crystal & symmetry & case & theory & remark & result & measured \\
\hline
tetragonal La2InGe2 & P4/mbm & - & DFT-r2SCAN & - & volume 26 Å³ per atom & - \\
rhombohedral MgZnSe2 & R-3m & biaxially strained by -1% in the (0001) plane & DFT-PBEsol & - & transverse speed of sound in a polycrystal 2.728 km/s; elastic Debye temperature 338.8 K & - \\
rhombohedral B2AsSb & R3m & [0001] axis strained uniaxially by -1.5% & PBE+D3 & - & hole mass (harmonic mean over directions) 0.224 m_e & - \\
VRe2 & P-3m1 & - & DFT-r2SCAN & - & volume 14 Å³ per atom & - \\
CsTlHfF6 & P-3m1 & - & DFT-r2SCAN & - & net magnetic moment 0.0 μB per atom & - \\
cubic zinc(II) selenide & - & - & DFT-PBEsol & - & mean lattice thermal conductivity at 300 K 19.48 W/(m K); mean lattice thermal conductivity at 300 K with a single isotope of each element 20.49 W/(m K) & thermal conductivity = 18 W/(m K) (polycrystal, CVD) \\
hexagonal HfSb & P63/mmc & - & r2SCAN+rVV10 & - & density 10.39 g/cm³; cohesive energy 5.30 eV/atom; states at Fermi level 0.347 per eV per atom & - \\
Mg2Pd9Pb & I4mm & - & DFT-r2SCAN & - & share of sunlight that a flat surface absorbs 34 %; plasmonic quality −ε1/ε2 at 532 nm 0.42; reflectance at 532 nm 60 %; transmittance of daylight through a film 10 nm thick 24 % & - \\
orthorhombic LiMgVF7 & C2221 & element: Li & r2SCAN+U & - & mean binding energy of the Li 4.93 eV per atom; mean voltage for removing all the Li 4.93 V; swelling with the Li, against the emptied crystal 1.1 %; energy above rivals with all the Li removed 45 meV per atom; mean voltage of taking out all its Li 4.93 V & - \\
La3Tl & Pm-3m & - & DFT-r2SCAN & - & density 7.88 g/cm³; energy above competing phases 3 meV/atom; cohesive energy 3.79 eV/atom; states at Fermi level 1.13 per eV per atom & - \\
monoclinic Si3GeO8 & C2 & - & rigid-ion Morse (force field) & - & volume 14 Å³ per atom & - \\
monoclinic NaNiMnO4 & P21/m & - & r2SCAN+rVV10 & - & density 4.33 g/cm³; energy above competing phases -8 meV/atom; cohesive energy 4.75 eV/atom & - \\
monoclinic Na2PbCdO4 & P2/c & temperature: 300 & Boltzmann equation in PET-MAD, on a structure that the potential relaxed and DFT didn't & - & mean lattice thermal conductivity at 300 K by the Boltzmann equation in a learned potential 3.68 W/(m K); lattice thermal conductivity in its best direction at 300 K by the Boltzmann equation in a learned potential 4.78 W/(m K); lattice thermal conductivity in its worst direction at 300 K by the Boltzmann equation in a learned potential 2.61 W/(m K); ratio of the best direction's lattice thermal conductivity to the worst's at 300 K by the Boltzmann equation in a learned potential 1.83; mean lattice thermal conductivity with one isotope of each element at 300 K by the Boltzmann equation in a learned potential 3.70 W/(m K); mean width of the phonons, as a share of their frequency, at 300 K by the Boltzmann equation in a learned potential 3.7 % & - \\
orthorhombic Na2SiN2 & Ibam & - & an optimally tuned hybrid (PBE-based) & - & calculated excess of the least direct gap over the band gap, by the optimally tuned hybrid 0.34 eV; tuned share of exact exchange at short range 27.4 %; spread of the Wannier function that it's tuned on 1.42 Å² & - \\
rhombohedral Hg5STe4 & R3m & - & PET-OMat-S (machine-learned potential) & - & lowest optical phonon at the zone centre (negative if imaginary) 15.96 cm⁻¹ & - \\
tetragonal CeRhAs & I41md & - & DFT-r2SCAN & - & density 8.38 g/cm³; energy above competing phases 20 meV/atom; cohesive energy 5.33 eV/atom; states at Fermi level 1.32 per eV per atom & - \\
orthorhombic ScGa2AlN4 & Cmmm & - & DFT (LDA) & doubtful: the gap is so narrow that the bands may be inverted & hole mass (harmonic mean over directions) 0.421 m_e & - \\
rhombohedral Y7Sc2Rh3Cu3 & R3 & - & DFT-r2SCAN & - & formation energy -0.5 eV per atom & - \\
tetragonal La2O2Se (lanthanum oxyselenide) & I4/mmm & temperature: 300 & Boltzmann equation in PET-MAD, on a structure that the potential relaxed and DFT didn't & - & share of the lattice thermal conductivity that is tunnelling between modes at 300 K by the Boltzmann equation in a learned potential 1 %; share of the heat-carrying phonons' scattering that is by four-phonon collisions at 300 K by the Boltzmann equation in a learned potential 12 %; free path beyond which half of the heat is carried at 300 K by the Boltzmann equation in a learned potential 20.7 nm & - \\
rhombohedral Y2Te2S & R-3m & - & r2SCAN+rVV10 & - & density 5.08 g/cm³; energy above competing phases 143 meV/atom; cohesive energy 5.14 eV/atom & - \\
tetragonal ZrTa2 & I4/mmm & - & r2SCAN+rVV10 & - & density 12.83 g/cm³; energy above competing phases 119 meV/atom; cohesive energy 7.44 eV/atom; states at Fermi level 1.12 per eV per atom & - \\
orthorhombic AgReO4 (silver perrhenate) & Cmcm & element: O & r2SCAN, with a core hole & - & mean O 1s binding energy with a core hole 529.90 eV; range of the O 1s binding energies over the sites 0.11 eV & - \\
tetragonal LiPrSb2 & P4/nmm & - & r2SCAN+rVV10 & - & density 6.28 g/cm³; states at Fermi level 0.199 per eV per atom & - \\
NbTiN & Pmn21 & - & PET-OMAD-S (machine-learned potential) & - & lowest optical phonon at the zone centre (negative if imaginary) 128.7 cm⁻¹ & - \\